Calculated properties

* Ti2Al7 in Fmmm: PET-OMat-S (machine-learned potential) heat of formation -0.2 eV/atom